DFT results

crystal, space group, system, theory, mean atomic volume [Å3/atom]
MgHg5SeTe5, P3m1, -, MS1, 33.4
Al₃W₄, I4/mmm, -, PBEsol, 15.3
Rb2YSbSe2S2, R-3m, -, vdW-DF3-opt2, 28.6
CsAc(CO3)2, C2/c, -, r²SCAN, 16.7
Cs4AuCuAs2, C2/m, -, r2SCAN+rVV10, 34.4
Cl₂CrF₄La, I4/mmm, spin-restricted, PBEsol, 22.1
LuCu2Si, Cmcm, -1% biaxial strain in the (100) plane, PET-OMat-S (machine-learned potential), 15.5
Ca3Ni8Cd, R3m, at 5 GPa, PET-OMat-S (machine-learned potential), 14.3